Compound	Method	Current-weighted electron mean free path at 300 K [nm]	Current spin polarization (majority spin positive) [%]
gupeiite (triiron silicide)	PBEsol	4.9	11